[HSE06] ScLa2Cs3Se6 (#12): calculated E_gap = 2.67 eV
[PBEsol] Cu3Au (#139): calculated E_gap = 0.00 eV; vs measured: Cu3Au (phase not stated): band gap 0 eV (metallic, no gap)